Computed values

crystal & symmetry & method & remark & result \\
\hline
Sn$_4$(CO$_3$)Cl$_6$·H$_2$O & No. 11 & r2SCAN+rVV10 & - & unit-cell volume 646.7 Å³; number of formula units Z 2; volume per atom 19.02 Å³ \\
Mg$_2$BaSi$_2$ & No. 139 & r²SCAN & - & unit-cell volume (10 atoms) 238.7 Å³; volume per atom 23.87 Å³ \\
TiSi$_3$O$_8$ & No. 115 & PET-OMat-S (machine-learned potential) & - & unit-cell volume (Z = 1) 228.3 Å³ \\
rucklidgeite (Bi$_2$PbTe$_4$) & - & r2SCAN+rVV10 & - & unit-cell volume (hexagonal axes, 21 atoms) 727.0 Å³ \\
CdGeAs$_2$ & No. 39 & GGA-PBEsol & - & unit-cell volume 807.6 Å³; number of atoms in the cell 32 \\
Sr2Ni2S5O & Amm2 & PET-MAD-S 1.6 (machine-learned potential) & doubtful: it relaxed to a cell whose proportions differ from the given one's by over 8% & unit-cell volume 373.6 Å³; number of atoms in the cell 20 \\
Cs3Pu2O7 & I4/mmm & r²SCAN & - & unit-cell volume (Z = 2) 451.0 Å³; volume per atom 18.79 Å³ \\
Lu2Au2Sn & P42/mnm & GGA-PBEsol & - & unit-cell volume (20 atoms) 429.9 Å³ \\
BiGa$_3$Pt$_4$La$_2$ & No. 115 & r²SCAN & - & unit-cell volume 208.6 Å³; number of atoms in the cell 10 \\
wurtzite HgS & P63mc & DFT-LDA & - & unit-cell volume 96.94 Å³; number of formula units Z 2; volume per atom 24.23 Å³ \\
Fe$_2$SrP$_2$ & No. 139 & r2SCAN+rVV10 & - & unit-cell volume 174.6 Å³; number of atoms in the cell 10 \\
Au$_2$Zr & No. 139 & SevenNet-l3i5 (machine-learned potential) & - & unit-cell volume (Z = 2) 115.8 Å³ \\
LuYbRbF$_6$ & No. 156 & r²SCAN & - & unit-cell volume 144.5 Å³; number of atoms in the cell 9 \\
MoAuN & No. 129 & r²SCAN & - & unit-cell volume 83.40 Å³; number of formula units Z 2 \\
MgGeAs2 & I-42d & GGA-PBEsol & - & unit-cell volume (16 atoms) 394.9 Å³; volume per atom 24.68 Å³ \\
SnIr$_7$ & No. 225 & SCAN & - & unit-cell volume 454.9 Å³; number of formula units Z 4 \\
ScTaO4 & P-4m2 & r²SCAN & - & unit-cell volume (6 atoms) 63.45 Å³; volume per atom 10.58 Å³ \\
InLiLaNaCl$_6$ & No. 146 & r²SCAN & - & unit-cell volume (hexagonal axes, Z = 3) 846.8 Å³; volume per atom 28.23 Å³ \\
SnIn$_2$SrO$_6$ & No. 148 & SevenNet-l3i5 (machine-learned potential) & - & unit-cell volume (hexagonal axes, Z = 3) 485.4 Å³; volume per atom 16.18 Å³ \\
BiGaFe$_3$Cr$_3$ & No. 6 & GGA-PBEsol & - & unit-cell volume (8 atoms) 104.0 Å³ \\
Ru$_2$Y$_2$Tb$_3$O$_{12}$ & No. 12 & SevenNet-l3i5 (machine-learned potential) & - & unit-cell volume 509.8 Å³; number of atoms in the cell 38 \\
Ga$_2$Cu$_4$Y$_2$Ca & No. 12 & r²SCAN & - & unit-cell volume (18 atoms) 343.6 Å³ \\
Hf2ZrC3 & P-3m1 & GGA-PBEsol & - & unit-cell volume (Z = 1) 74.32 Å³ \\
PbSn$_3$CaS$_5$ & No. 44 & GGA-PBEsol & - & unit-cell volume (Z = 2) 480.2 Å³ \\